When BaSrCl2Br2 [P4mm] is calculated with PET-OMAD-S (machine-learned potential), the ΔH_mix relative to SrClBr (P4/nmm) and BaClBr (P4/nmm) is 6.172 meV/atom. We ran HSE06 on A15 iron (+2.4% equibiaxial strain in (001)) and found that its wavenumber of the lowest-lying optical phonon at the Brillouin zone centre (negative if imaginary) is -110.6 cm-1. When KNaBi₂Cl₈ [#10] is calculated with r2SCAN+rVV10, the splitting of the top two valence bands is 0.05 eV. We ran r2SCAN+rVV10 on tetragonal BaTe₃ (001) on top of orthorhombic InGaN₂ (100) [wurtzite (11-20)] and found that its work of separation is 0.90 J m-2, its d_min (film–substrate) is 2.12 Å and its interfacial dipole shift is 0.81 eV. When MgTiSn(PO₄)₃ [#161] is calculated with r2SCAN+U, the bulk modulus B is 131 GPa. When Zr₄Tl₂C₃ [#166] is calculated with r²SCAN, the ΔE_f is -0.74 eV/atom. When Ti₂Rh₃Sn₂ [#160] is calculated with r²SCAN, the Fermi-level DOS projected onto Ti 3d orbitals (per eV per Ti atom) is 1.10, the Fermi-level DOS projected onto Rh 4d orbitals (per eV per Rh atom) is 0.73, the Fermi-level DOS projected onto Sn 5s orbitals (per eV per Sn atom) is 0.019 and the Fermi-level DOS projected onto Sn 5p orbitals (per eV per Sn atom) is 0.37. When fergusonite neodymium niobate is calculated with r²SCAN, the bulk modulus divided by modulus of rigidity is 2.55, the longitudinal sound velocity is 5.53 km s⁻¹, the transverse wave speed c_T is 2.80 km s⁻¹, the average sound speed v_avg is 3.14 km s⁻¹, the Debye temperature θ_D is 394 K and the minimum lattice thermal conductivity is 1.1 W/(m·K). We ran r²SCAN on Mg₃Al₁₃O₂ [#99] and found that its volumetric mass density is 2.79 g/cm³, its energy above the lowest-energy combination of other phases is 54 meV/atom, its E_coh is 3.80 eV/atom and its N(E_F) is 0.30 per eV per atom. When Cm₂SnI₂ [#164] is calculated with r2SCAN+rVV10, the in-plane (ab) hole effective mass is 0.80 m0 and the m_h* along c is 14 m0. We ran r²SCAN on Hf₅Co₄ [#12] and found that its Im ε_inter at ħω = 3 eV is 15 and its Im ε_inter at ħω = 5 eV is 9.6. We ran r2SCAN+U shifted to the HSE06 gap on LiAc₃Co₂O₉ [#164] and found that its calculated excess of the optical onset over the energy gap is 0.40 eV, its photon energy at which the direct absorption coefficient reaches 10 μm⁻¹ is 2.78 eV, its direct contribution to the absorption coefficient at 589 nm is 0.00 per μm and its ideal solar cell efficiency for a 0.5 μm thick absorber with direct absorption only is 8.2 %.